Computed values

Pb4 S1 Se1 Te2 (Fmmm) was studied in r²SCAN, where its volume equals 31.4 Å3/atom.
CaLaCu2 (Amm2) was studied in r²SCAN, where its plasma energy ħω_p equals 3.60 eV, its root-mean-square Fermi velocity equals 3.94 ×10⁵ m/s, its interconnect figure of merit ρλ equals 15.8 ×10⁻¹⁶ Ω m², its minimum plasma frequency equals 2.50 eV, its highest plasma frequency ωp in any direction equals 4.32 eV and its best-axis ρλ equals 10.9 ×10⁻¹⁶ Ω m².
Within a dielectric-dependent hybrid + spin-orbit coupling, the Sr0.5Pb0.5Zr0.25Ti0.75O3/CaZr0.25Sn0.75O3 heterojunction, strained to Sr0.5Pb0.5Zr0.25Ti0.75O3 (001) is found to have a valence band step from CaZr0.25Sn0.75O3 to Sr0.5Pb0.5Zr0.25Ti0.75O3 of 1.813 eV, a calculated bandgap of Sr0.5Pb0.5Zr0.25Ti0.75O3 of 2.643 eV and a calculated bandgap of CaZr0.25Sn0.75O3 of 5.751 eV.
Within r²SCAN, Sr2MgAg3Zn4 (P-4m2) is found to have a volume of 22.0 Å3/atom.
Within r²SCAN+rVV10, H2 K1 Na1 S2 (C2/m) is found to have an energy above the convex hull of 10 meV atom⁻¹, an atomization energy per atom of 3.01 eV per atom and a ρ of 1.86 g/cm³.
121Sb Mössbauer spectroscopy of Cu1 Hf3 Sb2 Zr3 (P-62m) was studied in r²SCAN, where its δIS (Sb, rel. to InSb) equals 2.26 mm/s, its Sb quadrupole coupling constant equals -0.48 mm/s, its electric field gradient Vzz at Sb equals 1.10 ×10²¹ V/m² and its (Vxx − Vyy)/Vzz at the Sb site equals 0.00.
Within r²SCAN, BiInWO6 (P-31c) (remark: has imaginary modes; without LO-TO splitting) is found to have a highest Γ-point phonon frequency of 777 1/cm.
C1 F1 N2 Y1 (P21/m) was studied in r²SCAN, where its n(F 2p) per atom summed over filled states equals 5.6 and its VBM-referenced center of mass of the occupied F 2p partial DOS equals -4.55 eV.
Cs2Sc2NpS6 (C2/m) was studied in r²SCAN+rVV10 shifted to the HSE06 gap, where its lowest photon energy with direct absorption coefficient α_dir ≥ 1 μm⁻¹ equals 3.19 eV, its calculated absorption threshold measured from the band-gap energy equals 0.27 eV, its lowest photon energy with direct absorption coefficient α_dir ≥ 10 μm⁻¹ equals 3.78 eV, its optical absorption coefficient for vertical transitions at a wavelength of 589 nm equals 0.00 per μm and its maximum theoretical PV efficiency for a 0.5-micrometer-thick absorber (direct absorption only) equals 2.4 %.
Within r²SCAN, BaZnMo2O8 (P-3m1) is found to have a mean net atomic charge of Ba from Bader analysis of 1.68 e, a mean net atomic charge of Zn from Bader analysis of 1.49 e, a mean net atomic charge of Mo from Bader analysis of 2.71 e and a mean net atomic charge of O from Bader analysis of -1.07 e.
Within r²SCAN, Ti2NbWC4 (P63/mmc) is found to have a relative spread of the superconducting gap Δk across the Fermi surface in r2SCAN of 41 %, a ξ_clean (r²SCAN) of 71 nm, a defect-free London length λL with the r2SCAN functional of 84 nm, a r2SCAN-calculated λ × mean-squared phonon energy of 1194 meV², a logarithmic average phonon frequency ω_log in r2SCAN of 33.3 meV and a depairing critical current density in the clean limit of 20 MA/cm².
rock-salt SrO (Fm-3m) (at 12 GPa) was studied in AM05, where its effective mass of electrons equals 0.48 m₀. Experimentally, SrO (Fm-3m) at ambient pressure has an electron mass of 0.77 m_e (polaron, Hall mobility).
Cs2LiBiO3 (Pnma) was studied in r²SCAN, where its phononic thermal conductivity κph parallel to the crystallographic a axis at room temperature from the BTE at the r2SCAN level equals 0.33 W/(m K), its κph(300 K) parallel to b from the Peierls–Boltzmann equation at the r²SCAN level equals 1.09 W/(m K), its lattice thermal conductivity along the c axis at room temperature (BTE, r2SCAN) equals 0.52 W/(m K), its cutoff MFP giving half of the total lattice thermal conductivity at room temperature by the BTE with the r2SCAN meta-GGA equals 5.9 nm, its κL (avg., isotopically pure, 300 K, r2SCAN-BTE) equals 0.65 W/(m K) and its four-phonon contribution to the total scattering rate of heat-carrying phonons at room temperature (BTE, r2SCAN) equals 19.0 %.
C2 Ti1 Zr2 (Immm) (biaxially strained by +3% in the (001) plane) was studied in r²SCAN, where its DOS near EF (about ±0.2 eV) equals 0.518 states/eV per atom, its energy relative to the unstrained structure equals 32.19 meV atom⁻¹ and its avg. in-plane stress (+ = tension) equals 11.28 GPa.
KBiVCl6 (P-31c) was studied in r²SCAN+U+rVV10, where its volume equals 29.0 Å3/atom.
C8H8Br2CdN2S2 (P-1) was studied in r²SCAN+rVV10, where its n(C 2p) per atom summed over filled states equals 2.7, its VBM-referenced center of mass of the occupied C 2p partial DOS equals -5.26 eV, its n(S 3p) per atom summed over filled states equals 3.7, its VBM-referenced center of mass of the occupied S 3p partial DOS equals -3.89 eV, its n(Br 4p) per atom summed over filled states equals 5.7 and its VBM-referenced center of mass of the occupied Br 4p partial DOS equals -1.43 eV.